Simulation summary

- TaMo2GeSi5 (Cm, monoclinic): PBEsol volume of the unit cell 251.0 Å³, number of atoms in the cell 18, volume per atom 13.95 Å³
- PdAs2 (Pa-3, cubic): GAM volume of the unit cell (Z = 4) 238.3 Å³
- In2SiS5 (P1): HSE06 volume of the unit cell 225.3 Å³, number of atoms in the cell 8
- ScLa (P-3m1, trigonal): r²SCAN+SOC volume of the unit cell 123.1 Å³, number of atoms in the cell 4
- ordered IrGa0.5Al0.5 (P4/mmm, tetragonal): PBEsol volume of the unit cell 54.25 Å³, number of atoms in the cell 4
- CsLiAg4Bi2 (P3m1, trigonal): r2SCAN volume of the unit cell 229.5 Å³, number of formula units Z 1
- Al4NPAs2 (P-42m, tetragonal): PET-OMat-S (machine-learned potential) volume of the unit cell (8 atoms) 150.8 Å³
- Ti2IrNiSi2 (P21/m, monoclinic): MACE-MPA-0 (machine-learned potential) volume of the unit cell (Z = 2) 167.9 Å³
- Cd2Hg2Se3Te (P3m1, trigonal): PET-MAD-S 1.6 (machine-learned potential) volume of the unit cell 246.6 Å³, number of formula units Z 1, volume per atom 30.82 Å³
- NiCu (P-6m2): MEAM (force field) volume of the unit cell (Z = 1) 22.73 Å³, volume per atom 11.36 Å³
- SrMo2O2(P2O7)2 (P21/c, monoclinic): r2SCAN volume of the unit cell (46 atoms) 587.4 Å³
- BaSr2V6O15 (C2, monoclinic): PBE+U volume of the unit cell (48 atoms) 604.8 Å³
- LaIrGe3 (I4mm, tetragonal): r2SCAN volume of the unit cell (10 atoms) 200.0 Å³
- NiAuSn4 (P4/mmm, tetragonal): SevenNet-l3i5 (machine-learned potential) volume of the unit cell (6 atoms) 142.0 Å³, volume per atom 23.67 Å³
- In3Sn (I4/mmm): PBEsol volume of the unit cell (Z = 2) 206.2 Å³
- In5GaP6 (P3m1, trigonal): PBEsol volume of the unit cell 294.4 Å³, number of formula units Z 1